Computed values

According to optB88-vdW, F6SrZr (Fm-3m) has a unit cell volume (32 atoms) of 710.4 Å³.
According to hybrid DFT (HSE06), LiO2Y (P63/mmc) has a unit cell volume (8 atoms) of 119.3 Å³.
According to DFT (PBEsol), perovskite F3KV (Pm-3m) (remark: not the ground state) has a unit cell volume (5 atoms) of 69.36 Å³.
According to TM, CdPd (Pnma) has a unit cell volume (8 atoms) of 133.9 Å³.
At the DFT (r2SCAN) level, Li4Ga2Si2O9 (P1) shows a unit cell volume of 184.3 Å³ and a number of formula units Z of 1.
At the DFT (PBEsol) level, MoNb2NiTi2 (P4mm) shows a unit cell volume (Z = 1) of 92.54 Å³ and a volume per atom of 15.42 Å³.
At the DFT (r2SCAN) level, GeHfO4 (P21/c) shows a unit cell volume (Z = 2) of 129.8 Å³.
At the DFT (r2SCAN) level, GeHfNi6 (P-6m2) shows a unit cell volume of 94.76 Å³ and a number of formula units Z of 1.
According to MACE-MPA-0 (machine-learned potential), cubic La2O3 (Ia-3) has a unit cell volume (Z = 16) of 1481 Å³.
At the DFT (r2SCAN) level, BaFeHfLaO6 (I-4) (remark: not the ground state) shows a unit cell volume (Z = 2) of 265.0 Å³ and a volume per atom of 13.25 Å³.
According to rVV10, STeW (P3m1) has a unit cell volume of 133.6 Å³ and a number of formula units Z of 2.
According to r2SCAN+rVV10, FePS4 (C2/m) has a unit cell volume of 208.2 Å³ and a number of atoms in the cell of 12.
According to r2SCAN+rVV10, AcBr3 (P63/m) has a unit cell volume (Z = 2) of 266.2 Å³.
According to r2SCAN+rVV10, Br2Pd (Pnnm) has a unit cell volume (6 atoms) of 158.1 Å³.
At the DFT (PBEsol) level, wurtzite GaP (P63mc) shows a unit cell volume (4 atoms) of 80.33 Å³ and a volume per atom of 20.08 Å³.
At the DFT (r2SCAN) level, BaPbHf2(BO3)4 (R-3) shows a unit cell volume (hexagonal axes) of 760.2 Å³ and a number of formula units Z of 3.